DFT results

| Crystal | Space group | Case | Theory | Result | lab value |
|---|---|---|---|---|---|
| NaOH | Pbcm, #57 | - | r2SCAN, harmonic | ratio of the lowest phonon gap's upper edge to its lower (1 if there is no gap) by r2SCAN 1.59; zero-point energy by r2SCAN 133.0 meV per atom; vibrational entropy at 298 K by r2SCAN 57.6 J/(mol K) | NaOH (rhombic, Cmcm): standard entropy = 64 J/(mol K) (298 K) |
| SrCaPb | Pnma | element: Sr | r2SCAN, harmonic | ratio of the lowest phonon gap's upper edge to its lower (1 if there is no gap) by r2SCAN 1.26; zero-point energy by r2SCAN 18.9 meV per atom; vibrational entropy at 298 K by r2SCAN 137.7 J/(mol K); mean frequency of Sr's vibrations by r2SCAN 86 cm⁻¹; mean force constant of Sr by r2SCAN 42 N/m; root-mean-square displacement of Sr along one axis at 0 K by r2SCAN 0.0498 Å | - |
| SrAu2Al2 | I4/mmm, #139 | element: Au | PBEsol, harmonic | ratio of the lowest phonon gap's upper edge to its lower (1 if there is no gap) by PBEsol 1.85; zero-point energy by PBEsol 27.9 meV per atom; vibrational entropy at 298 K by PBEsol 192.0 J/(mol K); mean frequency of Au's vibrations by PBEsol 82 cm⁻¹; mean force constant of Au by PBEsol 102 N/m; root-mean-square displacement of Au along one axis at 0 K by PBEsol 0.0357 Å | - |
| RbKPtP2 | Cmcm, #63 | element: Rb | r2SCAN+rVV10, harmonic, at constant volume | harmonic heat capacity at 298 K by r2SCAN 116.5 J/(mol K) | - |